Formula  Space group  Theory  Formation energy of a 5 nm nanoparticle from MLIP-relaxed slabs (no DFT relaxation) [eV per atom]
tetragonal Rh2WO6  I4/m  r2SCAN, with faces that a learned potential relaxed and DFT didn't  -1.324